Calculated properties

At the r2SCAN level, FO₄ThV in P2₁/c shows a calculated E_g^dir of 3.68 eV.

According to HSE06, antimony(III) bromide in R3 has a calculated E_g^dir of 3.33 eV.

At the HSE06 level, Rb2AgVS4 in Fddd shows a calculated E_g^dir of 2.48 eV.

At the HSE06 level, AlCrO3 in R-3 shows a calculated E_g^dir of 5.39 eV.

At the r²SCAN+rVV10 level, Cs₂FeNiO₄ in I4̄ shows a calculated E_g^dir of 1.22 eV.

According to HSE06, LaTe₂Tl in R3m has a calculated E_g^dir of 2.44 eV.

At the HSE06 level, CsTe₃YZn in Cmcm shows a calculated E_g^dir of 2.18 eV.

At the r2SCAN level, Ca₂MgO₆Te in P1̄ shows a calculated E_g^dir of 4.01 eV.